Calculated properties

When Rb<sub>2</sub>Sc<sub>2</sub>Bi<sub>2</sub>S [I4/mmm, #139] is calculated with r2SCAN+rVV10, the energy above the ground-state hull is 0.0 meV/atom, the cohesion energy is 3.76 eV atom⁻¹, the electronic density of states at the Fermi level N(E<sub>F</sub>) is 0.19 per eV per atom, the Sommerfeld constant without mass enhancement is 3.22 mJ/(mol K²), the mass per unit volume is 5.17 g cm⁻³ and the energy of formation including the spin-orbit interaction is -1.143 eV atom⁻¹. We ran DFT (r2SCAN) on ScTi<sub>4</sub>Fe<sub>5</sub> [P4/mmm, #123] and found that its energy above the ground-state hull is 59 meV/atom, its cohesion energy is 4.76 eV atom⁻¹, its electronic density of states at the Fermi level N(E<sub>F</sub>) is 0.21 per eV per atom, its Sommerfeld constant without mass enhancement is 4.9 mJ/(mol K²) and its mass per unit volume is 6.55 g cm⁻³. When CrRh<sub>6</sub>Zn<sub>5</sub> [Cmmm, #65] is calculated with DFT (r2SCAN), the energy above the ground-state hull is 2 meV/atom, the cohesion energy is 4.03 eV atom⁻¹, the electronic density of states at the Fermi level N(E<sub>F</sub>) is 0.46 per eV per atom, the Sommerfeld constant without mass enhancement is 13.1 mJ/(mol K²) and the mass per unit volume is 10.35 g cm⁻³. We ran DFT (r2SCAN) on Rb<sub>2</sub>Ta<sub>3</sub>MoO<sub>12</sub> [R-3m, #166] and found that its energy above the ground-state hull is 74 meV/atom, its cohesion energy is 6.25 eV atom⁻¹, its electronic density of states at the Fermi level N(E<sub>F</sub>) is 0.39 per eV per atom, its Sommerfeld constant without mass enhancement is 16.7 mJ/(mol K²), its mass per unit volume is 5.88 g cm⁻³ and its energy of formation including the spin-orbit interaction is -2.632 eV atom⁻¹. When Ti<sub>2</sub>Cr<sub>3</sub>Co [R-3m, #166] is calculated with DFT (r2SCAN), the energy above the ground-state hull is 163 meV/atom, the cohesion energy is 4.07 eV atom⁻¹, the electronic density of states at the Fermi level N(E<sub>F</sub>) is 0.79 per eV per atom, the Sommerfeld constant without mass enhancement is 11.16 mJ/(mol K²) and the mass per unit volume is 6.45 g cm⁻³. We ran DFT (r2SCAN) on Y3Mg3Ag2Al [P-62m] and found that its energy above the ground-state hull is 50 meV/atom, its cohesion energy is 3.26 eV atom⁻¹, its electronic density of states at the Fermi level N(E<sub>F</sub>) is 0.65 per eV per atom, its Sommerfeld constant without mass enhancement is 13.86 mJ/(mol K²) and its mass per unit volume is 4.54 g cm⁻³. When Ta<sub>4</sub>WRu<sub>3</sub> [I4/mmm, #139] is calculated with DFT (r2SCAN), the energy above the ground-state hull is 29 meV/atom, the cohesion energy is 7.68 eV atom⁻¹, the electronic density of states at the Fermi level N(E<sub>F</sub>) is 0.68 per eV per atom, the Sommerfeld constant without mass enhancement is 12.72 mJ/(mol K²), the mass per unit volume is 15.75 g cm⁻³ and the energy of formation including the spin-orbit interaction is -0.355 eV atom⁻¹. When Ni<sub>5</sub>Sb [Cmme, #67] is calculated with DFT (r2SCAN), the energy above the ground-state hull is 54 meV/atom, the cohesion energy is 4.33 eV atom⁻¹, the electronic density of states at the Fermi level N(E<sub>F</sub>) is 1.11 per eV per atom, the Sommerfeld constant without mass enhancement is 15.66 mJ/(mol K²), the mass per unit volume is 9.67 g cm⁻³ and the energy of formation including the spin-orbit interaction is -0.028 eV atom⁻¹. When Hf<sub>2</sub>ZrIr<sub>2</sub>CuAl<sub>3</sub> [Amm2, #38] is calculated with DFT (r2SCAN), the energy above the ground-state hull is 25 meV/atom, the cohesion energy is 6.08 eV atom⁻¹, the electronic density of states at the Fermi level N(E<sub>F</sub>) is 0.26 per eV per atom, the Sommerfeld constant without mass enhancement is 5.49 mJ/(mol K²), the mass per unit volume is 10.71 g cm⁻³ and the energy of formation including the spin-orbit interaction is -0.823 eV atom⁻¹. We ran DFT (r2SCAN) on Cu<sub>7</sub>Si [Fm-3m, #225] and found that its energy above the ground-state hull is 12 meV/atom, its cohesion energy is 4.03 eV atom⁻¹, its electronic density of states at the Fermi level N(E<sub>F</sub>) is 0.23 per eV per atom, its Sommerfeld constant without mass enhancement is 4.32 mJ/(mol K²) and its mass per unit volume is 8.53 g cm⁻³. We ran DFT (r2SCAN) on Ti5Rh4Ga [P4/mmm] and found that its energy above the ground-state hull is 81 meV/atom, its cohesion energy is 5.50 eV atom⁻¹, its electronic density of states at the Fermi level N(E<sub>F</sub>) is 1.05 per eV per atom, its Sommerfeld constant without mass enhancement is 24.7 mJ/(mol K²) and its mass per unit volume is 8.02 g cm⁻³. We ran DFT (r2SCAN) on Ca<sub>4</sub>Zn [I4/mmm, #139] and found that its energy above the ground-state hull is 9 meV/atom, its cohesion energy is 2.05 eV atom⁻¹, its electronic density of states at the Fermi level N(E<sub>F</sub>) is 1.04 per eV per atom, its Sommerfeld constant without mass enhancement is 12.25 mJ/(mol K²) and its mass per unit volume is 2.13 g cm⁻³. When Sr<sub>3</sub>Cu<sub>6</sub>Ga<sub>5</sub> [Immm, #71] is calculated with DFT (r2SCAN), the energy above the ground-state hull is 70 meV/atom, the cohesion energy is 3.34 eV atom⁻¹, the electronic density of states at the Fermi level N(E<sub>F</sub>) is 0.40 per eV per atom, the Sommerfeld constant without mass enhancement is 13.3 mJ/(mol K²) and the mass per unit volume is 6.19 g cm⁻³. When Er<sub>4</sub>RhIn [F-43m, #216] is calculated with DFT (r2SCAN), the energy above the ground-state hull is 0.0 meV/atom, the electronic density of states at the Fermi level N(E<sub>F</sub>) is 0.42 per eV per atom, the Sommerfeld constant without mass enhancement is 5.94 mJ/(mol K²) and the mass per unit volume is 9.68 g cm⁻³. We ran DFT (r2SCAN) on La<sub>2</sub>CoNi<sub>3</sub>P<sub>4</sub> [P-4m2, #115] and found that its energy above the ground-state hull is 24 meV/atom, its cohesion energy is 5.05 eV atom⁻¹, its electronic density of states at the Fermi level N(E<sub>F</sub>) is 0.27 per eV per atom, its Sommerfeld constant without mass enhancement is 6.5 mJ/(mol K²) and its mass per unit volume is 6.85 g cm⁻³. When La<sub>3</sub>Pd<sub>3</sub>Si [C2/m, #12] is calculated with DFT (r2SCAN), the energy above the ground-state hull is 59 meV/atom, the cohesion energy is 4.96 eV atom⁻¹, the electronic density of states at the Fermi level N(E<sub>F</sub>) is 0.67 per eV per atom, the Sommerfeld constant without mass enhancement is 10.99 mJ/(mol K²) and the mass per unit volume is 7.51 g cm⁻³. We ran DFT (r2SCAN) on Y<sub>3</sub>Zn<sub>2</sub>In<sub>9</sub> [Immm, #71] and found that its energy above the ground-state hull is 126 meV/atom, its cohesion energy is 2.97 eV atom⁻¹, its electronic density of states at the Fermi level N(E<sub>F</sub>) is 0.29 per eV per atom, its Sommerfeld constant without mass enhancement is 9.5 mJ/(mol K²) and its mass per unit volume is 7.09 g cm⁻³. When Lu3Cu4Ge4 [Immm] is calculated with DFT (r2SCAN), the energy above the ground-state hull is 0.0 meV/atom, the cohesion energy is 4.64 eV atom⁻¹, the electronic density of states at the Fermi level N(E<sub>F</sub>) is 0.18 per eV per atom, the Sommerfeld constant without mass enhancement is 4.7 mJ/(mol K²) and the mass per unit volume is 9.70 g cm⁻³. When Rb<sub>3</sub>AgHg<sub>2</sub>Cl<sub>9</sub> [P-3m1, #164] is calculated with r2SCAN+rVV10, the energy above the ground-state hull is 38 meV/atom, the cohesion energy is 2.66 eV atom⁻¹, the electronic density of states at the Fermi level N(E<sub>F</sub>) is 0.27 per eV per atom, the Sommerfeld constant without mass enhancement is 9.6 mJ/(mol K²), the mass per unit volume is 4.32 g cm⁻³ and the energy of formation including the spin-orbit interaction is -1.398 eV atom⁻¹. When Ni<sub>5</sub>Rh<sub>2</sub>Zn [Fmmm, #69] is calculated with DFT (r2SCAN), the energy above the ground-state hull is 60 meV/atom, the cohesion energy is 4.50 eV atom⁻¹, the electronic density of states at the Fermi level N(E<sub>F</sub>) is 0.70 per eV per atom, the Sommerfeld constant without mass enhancement is 13.20 mJ/(mol K²) and the mass per unit volume is 9.95 g cm⁻³. When Y<sub>5</sub>RhIr<sub>4</sub> [P4/mmm, #123] is calculated with DFT (r2SCAN), the energy above the ground-state hull is 6 meV/atom, the cohesion energy is 6.32 eV atom⁻¹, the electronic density of states at the Fermi level N(E<sub>F</sub>) is 0.26 per eV per atom, the Sommerfeld constant without mass enhancement is 6.2 mJ/(mol K²), the mass per unit volume is 10.96 g cm⁻³ and the E<sub>coh</sub> (SOC) is 5.99 eV atom⁻¹. We ran r2SCAN+rVV10 on La<sub>6</sub>PtAs<sub>2</sub>S<sub>3</sub> [C2/m, #12] and found that its energy above the ground-state hull is 50 meV/atom, its cohesion energy is 5.92 eV atom⁻¹, its electronic density of states at the Fermi level N(E<sub>F</sub>) is 0.58 per eV per atom, its Sommerfeld constant without mass enhancement is 16.4 mJ/(mol K²), its mass per unit volume is 6.50 g cm⁻³ and its energy of formation including the spin-orbit interaction is -2.014 eV atom⁻¹. We ran DFT (r2SCAN) on FePtCu<sub>2</sub> [Pmm2, #25] and found that its energy above the ground-state hull is 70 meV/atom, its cohesion energy is 4.64 eV atom⁻¹, its electronic density of states at the Fermi level N(E<sub>F</sub>) is 0.47 per eV per atom, its Sommerfeld constant without mass enhancement is 4.40 mJ/(mol K²), its mass per unit volume is 12.25 g cm⁻³ and its energy of formation including the spin-orbit interaction is -0.100 eV atom⁻¹. When EuCu<sub>2</sub>Ga<sub>3</sub> [P6/mmm, #191] is calculated with DFT (r2SCAN), the energy above the ground-state hull is 20 meV/atom, the cohesion energy is 3.47 eV atom⁻¹, the electronic density of states at the Fermi level N(E<sub>F</sub>) is 0.39 per eV per atom, the Sommerfeld constant without mass enhancement is 5.46 mJ/(mol K²) and the mass per unit volume is 7.99 g cm⁻³. When Sc<sub>2</sub>Ru<sub>3</sub>Ir [P6<sub>3</sub>/mmc, #194] is calculated with DFT (r2SCAN), the energy above the ground-state hull is 51 meV/atom, the cohesion energy is 6.22 eV atom⁻¹, the electronic density of states at the Fermi level N(E<sub>F</sub>) is 0.82 per eV per atom, the Sommerfeld constant without mass enhancement is 11.58 mJ/(mol K²), the mass per unit volume is 10 g cm⁻³ and the energy of formation including the spin-orbit interaction is -0.550 eV atom⁻¹. We ran DFT (r2SCAN) on CuAg<sub>2</sub>Ga<sub>8</sub> [Immm, #71] and found that its energy above the ground-state hull is 99 meV/atom, its cohesion energy is 2.87 eV atom⁻¹, its electronic density of states at the Fermi level N(E<sub>F</sub>) is 0.30 per eV per atom, its Sommerfeld constant without mass enhancement is 7.7 mJ/(mol K²) and its mass per unit volume is 7.10 g cm⁻³. When TiRuRhGa [F-43m, #216] is calculated with DFT (r2SCAN), the energy above the ground-state hull is 0.0 meV/atom, the cohesion energy is 5.71 eV atom⁻¹, the electronic density of states at the Fermi level N(E<sub>F</sub>) is 0.07 per eV per atom, the Sommerfeld constant without mass enhancement is 0.60 mJ/(mol K²) and the mass per unit volume is 9.63 g cm⁻³. We ran DFT (r2SCAN) on Au<sub>2</sub>ZnSn [Pmmn, #59] and found that its energy above the ground-state hull is 43 meV/atom, its cohesion energy is 3.03 eV atom⁻¹, its electronic density of states at the Fermi level N(E<sub>F</sub>) is 0.32 per eV per atom, its Sommerfeld constant without mass enhancement is 3.04 mJ/(mol K²), its mass per unit volume is 11.92 g cm⁻³ and its energy of formation including the spin-orbit interaction is -0.147 eV atom⁻¹. We ran DFT (r2SCAN) on CrSnSeF<sub>2</sub> [P4/mmm, #123] and found that its energy above the ground-state hull is 237 meV/atom, its cohesion energy is 3.86 eV atom⁻¹, its electronic density of states at the Fermi level N(E<sub>F</sub>) is 0.18 per eV per atom, its Sommerfeld constant without mass enhancement is 2.10 mJ/(mol K²), its mass per unit volume is 5.27 g cm⁻³ and its energy of formation including the spin-orbit interaction is -1.646 eV atom⁻¹. When ErMg [Pm-3m, #221] is calculated with DFT (r2SCAN), the energy above the ground-state hull is 0.0 meV/atom, the electronic density of states at the Fermi level N(E<sub>F</sub>) is 1.15 per eV per atom, the Sommerfeld constant without mass enhancement is 5.44 mJ/(mol K²) and the mass per unit volume is 5.98 g cm⁻³. We ran DFT (r2SCAN) on Ba<sub>2</sub>Ga<sub>4</sub>Al [P2<sub>1</sub>/m, #11] and found that its energy above the ground-state hull is 116 meV/atom, its cohesion energy is 3.13 eV atom⁻¹, its electronic density of states at the Fermi level N(E<sub>F</sub>) is 0.38 per eV per atom, its Sommerfeld constant without mass enhancement is 6.23 mJ/(mol K²) and its mass per unit volume is 5.36 g cm⁻³. We ran r2SCAN+rVV10 on BaYbCdSb<sub>2</sub> [Cmc2<sub>1</sub>, #36] and found that its energy above the ground-state hull is 0.0 meV/atom, its cohesion energy is 3.33 eV atom⁻¹, its electronic density of states at the Fermi level N(E<sub>F</sub>) is 0.26 per eV per atom, its Sommerfeld constant without mass enhancement is 3.10 mJ/(mol K²), its mass per unit volume is 6.87 g cm⁻³ and its energy of formation including the spin-orbit interaction is -1.042 eV atom⁻¹.